First-principles data

orthorhombic Au1 Zr1 (space group Pmma)
functional: PET-OMat-S (machine-learned potential)
unit-cell volume: 79.11 Å³
number of atoms in the cell: 4